DFT results

DFT-r2SCAN run on orthorhombic Hf2 Pt3 [#63] finished: resistivity times mean free path along worst axis = 19.1 ×10⁻¹⁶ Ω m²
r2SCAN+rVV10 run on tetragonal Sb2 Sr1 Zn1 [#139] finished: resistivity times mean free path along worst axis = 343 ×10⁻¹⁶ Ω m²
DFT-r2SCAN run on tetragonal Al1 Sc2 Y1 [#123] finished: resistivity times mean free path along worst axis = 23.0 ×10⁻¹⁶ Ω m², spin polarisation of current = -1 %
DFT-r2SCAN run on LaMg2Sn2 [P4/mmm] finished: resistivity times mean free path along worst axis = 25.4 ×10⁻¹⁶ Ω m²
DFT-r2SCAN run on hexagonal Ca1 Ni2 Si1 [#194] finished: resistivity times mean free path along worst axis = 37.1 ×10⁻¹⁶ Ω m²
DFT-r2SCAN run on tetragonal Ba5 In4 Mg1 [#123] finished: resistivity times mean free path along worst axis = 46.5 ×10⁻¹⁶ Ω m²
DFT-r2SCAN run on orthorhombic Cu1 Ni2 Zr2 [#71] finished: resistivity times mean free path along worst axis = 16.9 ×10⁻¹⁶ Ω m²
DFT-r2SCAN run on monoclinic Ir1 Rh6 V2 [#12] finished: resistivity times mean free path along worst axis = 11.7 ×10⁻¹⁶ Ω m²
DFT-r2SCAN run on orthorhombic Ni5 Rh1 Ti2 [#55] finished: resistivity times mean free path along worst axis = 24.7 ×10⁻¹⁶ Ω m², spin polarisation of current = -7 %
DFT-r2SCAN run on orthorhombic Cu3 La1 Si1 [#63] finished: resistivity times mean free path along worst axis = 21.4 ×10⁻¹⁶ Ω m²
DFT-r2SCAN run on HfGaSn [Cmcm] finished: resistivity times mean free path along worst axis = 17.2 ×10⁻¹⁶ Ω m²
DFT-r2SCAN run on tetragonal Pd2 Pt2 S3 Se1 [#115] finished: resistivity times mean free path along worst axis = 840 ×10⁻¹⁶ Ω m²
DFT-r2SCAN run on triclinic Eu4 Mg1 O12 Ti3 [#2] finished: resistivity times mean free path along worst axis = 173 ×10⁻¹⁶ Ω m², spin polarisation of current = 100 %
DFT-r2SCAN run on tetragonal Cu3 Sc2 Y1 [#123] finished: resistivity times mean free path along worst axis = 17.2 ×10⁻¹⁶ Ω m²
DFT-r2SCAN run on CaMgAu2Ga [I-4m2] finished: resistivity times mean free path along worst axis = 14.2 ×10⁻¹⁶ Ω m²
DFT-r2SCAN run on Mn2AsP [Pmma] finished: resistivity times mean free path along worst axis = 13.5 ×10⁻¹⁶ Ω m², spin polarisation of current = 46 %
DFT-r2SCAN run on tetragonal Au4 Ga1 Mg5 [#123] finished: resistivity times mean free path along worst axis = 11.3 ×10⁻¹⁶ Ω m²
DFT-r2SCAN run on orthorhombic B4 Hf1 Ta3 [#25] finished: resistivity times mean free path along worst axis = 28.7 ×10⁻¹⁶ Ω m²
DFT-r2SCAN run on Sc2ZnSi [P21/m] finished: resistivity times mean free path along worst axis = 21.5 ×10⁻¹⁶ Ω m², spin polarisation of current = 19 %
DFT-r2SCAN run on orthorhombic Bi2 Cu1 Mn1 S5 [#36] finished: resistivity times mean free path along worst axis = 359 ×10⁻¹⁶ Ω m², spin polarisation of current = 100 %
r2SCAN+rVV10 run on triclinic Ag2 Se1 Te1 [#1] finished: resistivity times mean free path along worst axis = 50.1 ×10⁻¹⁶ Ω m²
r2SCAN+U run on rhombohedral Mn2 Ni3 O24 P6 V1 [#146] finished: resistivity times mean free path along worst axis = 137 ×10⁻¹⁶ Ω m², spin polarisation of current = 100 %
DFT-r2SCAN run on MoGa5 [P6322] finished: resistivity times mean free path along worst axis = 41.9 ×10⁻¹⁶ Ω m²
DFT-r2SCAN run on orthorhombic Au4 Y2 Zn3 [#64] finished: resistivity times mean free path along worst axis = 20.9 ×10⁻¹⁶ Ω m²
DFT-r2SCAN run on Ca2Rh5Ga2Sb [P4/mbm] finished: resistivity times mean free path along worst axis = 39.9 ×10⁻¹⁶ Ω m²
DFT-r2SCAN run on orthorhombic Cr1 Mo2 [#63] finished: resistivity times mean free path along worst axis = 20.3 ×10⁻¹⁶ Ω m²
DFT-r2SCAN run on La2Ni5Cu5 [Pmmm] finished: resistivity times mean free path along worst axis = 19.3 ×10⁻¹⁶ Ω m²
DFT-r2SCAN run on orthorhombic In1 Nb12 Sn3 [#47] finished: resistivity times mean free path along worst axis = 12.1 ×10⁻¹⁶ Ω m², spin polarisation of current = -14 %
DFT-r2SCAN run on InGa2Sn4 [Cmmm] finished: resistivity times mean free path along worst axis = 12.0 ×10⁻¹⁶ Ω m²
DFT-r2SCAN run on tetragonal Cr1 Ge1 Pd14 [#123] finished: resistivity times mean free path along worst axis = 11.1 ×10⁻¹⁶ Ω m², spin polarisation of current = -1 %
DFT-r2SCAN run on monoclinic Fe2 Hf4 In5 [#10] finished: resistivity times mean free path along worst axis = 39.9 ×10⁻¹⁶ Ω m², spin polarisation of current = 20 %
DFT-r2SCAN run on orthorhombic Ga5 Ni6 Zn1 [#65] finished: resistivity times mean free path along worst axis = 7.95 ×10⁻¹⁶ Ω m²